r2SCAN meta-GGA gives Na₂LiGaAs₂ in Cmce a Ga quadrupolar coupling magnitude of 2.50 MHz and a highest-frequency Ga NQR line of 1.30 MHz.
r²SCAN+rVV10 predicts that CaCu in R3̄m has a Cu quadrupolar coupling magnitude of 22.6 MHz and a highest-frequency Cu NQR line of 11.3 MHz.
r2SCAN meta-GGA predicts that RbLiTeO₄ in I4̄ has an O quadrupolar coupling magnitude of 9.09 MHz and a highest-frequency O NQR line of 2.73 MHz.
r2SCAN meta-GGA gives GeOSe in I2₁2₁2₁ an O quadrupolar coupling magnitude of 7.70 MHz, a highest-frequency O NQR line of 2.22 MHz, a principal EFG component Vzz at the Se site of -44.6 ×10²¹ V/m² and an EFG asymmetry (Se) of 0.47.
r2SCAN meta-GGA predicts that La2Co2Zn3 in C2/m has a Co quadrupolar coupling magnitude of 22.4 MHz and a highest-frequency Co NQR line of 4.74 MHz.
r2SCAN meta-GGA gives MoCrSi₄ in P4/mmm a Cr quadrupolar coupling magnitude of 21.6 MHz and a highest-frequency Cr NQR line of 10.8 MHz.
r2SCAN meta-GGA gives SrZr₂Pt₂ in I4/mmm a Zr quadrupolar coupling magnitude of 40.7 MHz and a highest-frequency Zr NQR line of 12.2 MHz.
r2SCAN meta-GGA predicts that Sr₂TcO₃N in Cmcm has a Tc quadrupolar coupling magnitude of 28.9 MHz, a highest-frequency Tc NQR line of 4.74 MHz, a principal EFG component Vzz at the N site of 3.23 ×10²¹ V/m², an EFG asymmetry (N) of 0.91, a N quadrupolar coupling magnitude of 1.60 MHz and a highest-frequency N NQR line of 1.56 MHz.
r2SCAN meta-GGA gives ThPtAl in P6̄2m an Al quadrupolar coupling magnitude of 3.69 MHz and a highest-frequency Al NQR line of 1.08 MHz.
r2SCAN meta-GGA predicts that InNbSeS in P3m1 has a Nb quadrupolar coupling magnitude of 37.4 MHz, a highest-frequency Nb NQR line of 6.23 MHz, a principal EFG component Vzz at the Se site of 1.19 ×10²¹ V/m², an EFG asymmetry (Se) of 0.00, a principal EFG component Vzz at the S site of 1.42 ×10²¹ V/m² and an EFG asymmetry (S) of 0.00.
r2SCAN meta-GGA predicts that ScHf7Zr2 in Cmmm has a Zr quadrupolar coupling magnitude of 13.7 MHz and a highest-frequency Zr NQR line of 3.71 MHz.
r2SCAN meta-GGA gives CaCuZn in Imm2 a Zn quadrupolar coupling magnitude of 5.21 MHz and a highest-frequency Zn NQR line of 1.54 MHz.